Computed values

crystal & space group & system & functional & remark & result \\
\hline
Cu2WSe4 & P-42m & electrons & HSE06 + spin-orbit coupling & - & absolute Seebeck coefficient S(T = 300 K) at doping level N = 1e+18 cm⁻³ -557 uV/K; absolute Seebeck coefficient S(T = 300 K) at doping level N = 1e+19 cm⁻³ -360 uV/K; absolute Seebeck coefficient S(T = 300 K) at doping level N = 1e+20 cm⁻³ -171 uV/K; absolute Seebeck coefficient S(T = 300 K) at doping level N = 1e+21 cm⁻³ -48 uV/K \\
ordered CuGa$_{0.5}$Al$_{0.5}$SeS & C2 & n-type conduction & HSE06 + spin-orbit coupling & - & absolute Seebeck coefficient S(T = 300 K) at doping level N = 1e+18 cm⁻³ -283 uV/K; absolute Seebeck coefficient S(T = 300 K) at doping level N = 1e+19 cm⁻³ -114 uV/K; absolute Seebeck coefficient S(T = 300 K) at doping level N = 1e+20 cm⁻³ -31 uV/K \\
RhTeCl & C2/m & holes & HSE06 + spin-orbit coupling & - & absolute Seebeck coefficient S(T = 300 K) at doping level N = 1e+18 cm⁻³ 609 uV/K; absolute Seebeck coefficient S(T = 300 K) at doping level N = 1e+19 cm⁻³ 411 uV/K; absolute Seebeck coefficient S(T = 300 K) at doping level N = 1e+20 cm⁻³ 221 uV/K; absolute Seebeck coefficient S(T = 300 K) at doping level N = 1e+21 cm⁻³ 99 uV/K \\
parakeldyshite (Na2ZrSi2O7) & P-1 & electrons & HSE06 + spin-orbit coupling & - & absolute Seebeck coefficient S(T = 300 K) at doping level N = 1e+18 cm⁻³ -428 uV/K; absolute Seebeck coefficient S(T = 300 K) at doping level N = 1e+19 cm⁻³ -237 uV/K; absolute Seebeck coefficient S(T = 300 K) at doping level N = 1e+20 cm⁻³ -80 uV/K \\
tungsten sulfoselenide & P$\bar{3}$m1 & valence-band holes & r2SCAN + spin-orbit coupling & The undoped crystal's own electrons and holes change the coefficient by 10 μV/K or more up to 10¹⁸ per cm³ at 600 K and up to 10¹⁹ at 900 K, and the second set's often at heavier doping and lower temperature too. Those values hang on the gap, and on giving electrons and holes the same relaxation time. r2SCAN usually makes a gap too narrow. HSE06 gives these bands a gap of 0.96 eV & absolute Seebeck coefficient S(T = 300 K) at doping level N = 1e+18 cm⁻³ 489 uV/K; absolute Seebeck coefficient S(T = 300 K) at doping level N = 1e+19 cm⁻³ 292 uV/K; absolute Seebeck coefficient S(T = 300 K) at doping level N = 1e+20 cm⁻³ 115 uV/K; absolute Seebeck coefficient S(T = 300 K) at doping level N = 1e+21 cm⁻³ 26 uV/K \\
BaPd(SeO$_3$)$_2$ & C2/c & n-type conduction & HSE06 + spin-orbit coupling & - & absolute Seebeck coefficient S(T = 300 K) at doping level N = 1e+18 cm⁻³ -736 uV/K; absolute Seebeck coefficient S(T = 300 K) at doping level N = 1e+19 cm⁻³ -538 uV/K; absolute Seebeck coefficient S(T = 300 K) at doping level N = 1e+20 cm⁻³ -339 uV/K; absolute Seebeck coefficient S(T = 300 K) at doping level N = 1e+21 cm⁻³ -139 uV/K \\
chromium diphosphide & C2/m & n-type conduction & HSE06 + spin-orbit coupling & - & absolute Seebeck coefficient S(T = 300 K) at doping level N = 1e+18 cm⁻³ 16 uV/K; absolute Seebeck coefficient S(T = 300 K) at doping level N = 1e+19 cm⁻³ 16 uV/K; absolute Seebeck coefficient S(T = 300 K) at doping level N = 1e+20 cm⁻³ 16 uV/K; absolute Seebeck coefficient S(T = 300 K) at doping level N = 1e+21 cm⁻³ 7 uV/K \\
Sr$_3$Al$_3$N$_5$ & P$\bar{1}$ & valence-band holes & HSE06 + spin-orbit coupling & - & absolute Seebeck coefficient S(T = 300 K) at doping level N = 1e+18 cm⁻³ 682 uV/K; absolute Seebeck coefficient S(T = 300 K) at doping level N = 1e+19 cm⁻³ 484 uV/K; absolute Seebeck coefficient S(T = 300 K) at doping level N = 1e+20 cm⁻³ 286 uV/K; absolute Seebeck coefficient S(T = 300 K) at doping level N = 1e+21 cm⁻³ 93 uV/K \\
MgZnTe2 & Pmn21 & electrons & r2SCAN + spin-orbit coupling & - & absolute Seebeck coefficient S(T = 300 K) at doping level N = 1e+18 cm⁻³ -366 uV/K; absolute Seebeck coefficient S(T = 300 K) at doping level N = 1e+19 cm⁻³ -194 uV/K; absolute Seebeck coefficient S(T = 300 K) at doping level N = 1e+20 cm⁻³ -69 uV/K; absolute Seebeck coefficient S(T = 300 K) at doping level N = 1e+21 cm⁻³ -41 uV/K \\
SnH5C2PO3 & Cc & electrons & HSE06 + spin-orbit coupling & - & absolute Seebeck coefficient S(T = 300 K) at doping level N = 1e+18 cm⁻³ -571 uV/K; absolute Seebeck coefficient S(T = 300 K) at doping level N = 1e+19 cm⁻³ -372 uV/K; absolute Seebeck coefficient S(T = 300 K) at doping level N = 1e+20 cm⁻³ -176 uV/K; absolute Seebeck coefficient S(T = 300 K) at doping level N = 1e+21 cm⁻³ -28 uV/K \\
Ca5(PO4)3F & P63/m & electrons & r2SCAN + spin-orbit coupling & - & absolute Seebeck coefficient S(T = 300 K) at doping level N = 1e+18 cm⁻³ -414 uV/K; absolute Seebeck coefficient S(T = 300 K) at doping level N = 1e+19 cm⁻³ -222 uV/K; absolute Seebeck coefficient S(T = 300 K) at doping level N = 1e+20 cm⁻³ -74 uV/K \\
TiFeCoGa & F$\bar{4}$3m & n-type conduction & r2SCAN + spin-orbit coupling & The undoped crystal's own electrons and holes change the coefficient by 10 μV/K or more up to 10²⁰ per cm³ at 300 K, up to 10²¹ at 600 K and up to 10²¹ at 900 K, and the second set's often at heavier doping and lower temperature too. Those values, of which some even have their sign reversed, hang on the gap, and on giving electrons and holes the same relaxation time. HSE06 gives these bands a gap of 1.01 eV & absolute Seebeck coefficient S(T = 300 K) at doping level N = 1e+18 cm⁻³ 30 uV/K; absolute Seebeck coefficient S(T = 300 K) at doping level N = 1e+19 cm⁻³ -40 uV/K; absolute Seebeck coefficient S(T = 300 K) at doping level N = 1e+20 cm⁻³ -264 uV/K; absolute Seebeck coefficient S(T = 300 K) at doping level N = 1e+21 cm⁻³ -121 uV/K \\